Computed values

AMSET without the carriers' screening of phonons (r²SCAN's bands fitted to HSE06's, with spin-orbit coupling) run on Ag2CdSiTe4 (space group I-4, no. 82), temperature: 600, bands: hse06, carriers: holes, doping: 19 finished: p-type carrier mobility at 600 K computed with AMSET = 35 cm²/Vs, AMSET-calculated p-type mobility at 600 K along the axis with the second-highest mobility = 33 cm²/Vs, relative contribution of polar optical phonons to hole scattering in the pure crystal at 600 K = 89 %, 1/τ_POP (holes, pure crystal, 600 K) = 73.7 per ps, hole mobility at p = 10¹⁹ cm⁻³ and 600 K (AMSET) = 28 cm²/Vs, σ (p = 10¹⁹ cm⁻³, 600 K, AMSET) = 45 S/cm